compound & space group & functional & result \\
\hline
Pt3AgB & P-6m2 & r²SCAN & resistivity times mean free path along worst axis 14.7 ×10⁻¹⁶ Ω m² \\
orthorhombic GaRuMg & Amm2 & r²SCAN & resistivity times mean free path along worst axis 16.0 ×10⁻¹⁶ Ω m² \\
tetragonal Co$_2$MgSc$_3$ & P4/mmm & r²SCAN & resistivity times mean free path along worst axis 29.2 ×10⁻¹⁶ Ω m²; spin polarisation of current 88 % \\
monoclinic BiZr$_2$Te & P2$_1$/c & r2SCAN+rVV10 & resistivity times mean free path along worst axis 50.1 ×10⁻¹⁶ Ω m² \\
monoclinic GaZnAg & C2/m & r²SCAN & resistivity times mean free path along worst axis 11.6 ×10⁻¹⁶ Ω m² \\
tetragonal Pt$_4$YLaGe$_4$ & P4mm & r²SCAN & resistivity times mean free path along worst axis 42.7 ×10⁻¹⁶ Ω m² \\
CuAsSe & P-3m1 & r²SCAN & resistivity times mean free path along worst axis 30.7 ×10⁻¹⁶ Ω m² \\
ScSi2 & I41/amd & r²SCAN & resistivity times mean free path along worst axis 41.1 ×10⁻¹⁶ Ω m² \\
monoclinic ZnAgLa & C2/m & r²SCAN & resistivity times mean free path along worst axis 20.6 ×10⁻¹⁶ Ω m² \\
alpha-MnAs & P6$_3$/mmc & r²SCAN & resistivity times mean free path along worst axis 14.3 ×10⁻¹⁶ Ω m²; spin polarisation of current 51 % \\
tetragonal Pa$_4$SrO$_{10}$ & I4/mmm & r²SCAN & resistivity times mean free path along worst axis 283 ×10⁻¹⁶ Ω m²; spin polarisation of current 99 % \\
CoNiP & P4/nmm & r²SCAN & resistivity times mean free path along worst axis 38.3 ×10⁻¹⁶ Ω m² \\
orthorhombic CrW & Imma & r²SCAN & resistivity times mean free path along worst axis 19.3 ×10⁻¹⁶ Ω m² \\
orthorhombic AlZrFe$_2$ & Pmma & r²SCAN & resistivity times mean free path along worst axis 65.0 ×10⁻¹⁶ Ω m² \\
rhombohedral Fe$_8$MgLa$_3$ & R3m & r²SCAN & resistivity times mean free path along worst axis 34.6 ×10⁻¹⁶ Ω m²; spin polarisation of current 27 % \\
tetragonal Ir$_4$TiLa$_2$Si$_3$ & P$\bar{4}$m2 & r²SCAN & resistivity times mean free path along worst axis 57.7 ×10⁻¹⁶ Ω m² \\